Computed values

We ran DFT-r2SCAN on B19 MoIr (Pmma) and found that its Δ_SC is 0.33 meV, its relative width of the superconducting gap distribution is 90 %, its λ_L is 35 nm, its coherence length in the superconducting state is 270 nm, its electronic heat capacity coefficient renormalised by electron-phonon coupling is 4.7 mJ/(K² mol of formula units) and its DOS at E_F summed over both spin channels is 0.65 per eV per atom.
We ran DFT-r2SCAN on SrNi2Ge2 (I4/mmm) and found that its Δ_SC is 0.55 meV, its relative width of the superconducting gap distribution is 44 %, its λ_L is 52 nm, its coherence length in the superconducting state is 110 nm, its electronic heat capacity coefficient renormalised by electron-phonon coupling is 13 mJ/(K² mol of formula units) and its DOS at E_F summed over both spin channels is 0.62 per eV per atom.
When Hf1 N1 Ta1 (P4/nmm) is calculated with PBEsol with spin–orbit coupling, the Δ_SC is 0.22 meV, the relative width of the superconducting gap distribution is 140 %, the λ_L is 49 nm, the coherence length in the superconducting state is 330 nm, the electronic heat capacity coefficient renormalised by electron-phonon coupling is 5.1 mJ/(K² mol of formula units) and the DOS at E_F summed over both spin channels is 0.47 per eV per atom.
When D019 WIr3 (P63/mmc) is calculated with DFT-r2SCAN, the Δ_SC is 0.058 meV, the λ_L is 46 nm, the coherence length in the superconducting state is 1400 nm, the electronic heat capacity coefficient renormalised by electron-phonon coupling is 6.9 mJ/(K² mol of formula units), the DOS at E_F summed over both spin channels is 0.52 per eV per atom and the ħω_p is 5.1 eV.